r2SCAN run on hexagonal Ni4AlSi (space group P-6m2, No. 187) finished: cell volume (Z = 1) = 65.58 Å³
TM run on Ag3PdCu2Sn2 (space group Amm2) finished: conventional cell volume (16 atoms) = 261.1 Å³, volume per atom = 16.32 Å³
r2SCAN run on cubic CsRbCu2H4 (space group F-43m, No. 216) finished: unit-cell volume (32 atoms) = 493.7 Å³, volume per atom = 15.43 Å³
vdW-DF-C09 run on Cu7AgS4 (space group Cm) (remark: doubtful: it relaxed to a cell whose proportions differ from the given one's by over 8%) finished: cell volume = 342.6 Å³, number of atoms in the cell = 24
PBEsol run on Mg2PtS4 (space group Imma) finished: cell volume V = 550.7 Å³, number of atoms in the cell = 28, volume per atom = 19.67 Å³
HSE06 run on cubic MoSnO4 (space group P213, No. 198) finished: volume of the conventional unit cell = 431.1 Å³, number of formula units Z = 4, volume per atom = 17.96 Å³
SOGGA run on tetragonal Zr3Ti2Cu (space group P4/mmm, No. 123) finished: volume of the unit cell (6 atoms) = 111.0 Å³
r2SCAN run on V2RuSi (space group F-43m) finished: unit cell volume (Z = 4) = 208.3 Å³
OFR2 run on cubic MgHf3N4 (space group Pm-3m, No. 221) finished: unit cell volume (8 atoms) = 88.84 Å³, volume per atom = 11.10 Å³
r2SCAN run on monoclinic ScHf3Si4 (space group Pm, No. 6) finished: unit cell volume (8 atoms) = 137.0 Å³
PET-OMAD-S (machine-learned potential) run on orthorhombic TiSnS2Se2 (space group Imm2, No. 44) finished: cell volume V = 542.9 Å³, number of atoms in the cell = 24
PBEsol run on KCuTe (space group P63/mmc) finished: unit cell volume (6 atoms) = 167.3 Å³
HISS run on tetragonal TiNb2Sn (space group P42/mmc, No. 131) finished: volume of the conventional unit cell = 144.9 Å³, number of formula units Z = 2
PBEsol run on orthorhombic Rb2KV3Cl18 (space group Imm2, No. 44) finished: cell volume (Z = 2) = 1362 Å³
PBEsol run on rhombohedral La3ScO6 (space group R3, No. 146) finished: unit cell volume (hexagonal axes) = 460.6 Å³, number of atoms in the cell = 30
r2SCAN run on orthorhombic MgRhSb (space group Pnma, No. 62) finished: volume of the unit cell (12 atoms) = 226.6 Å³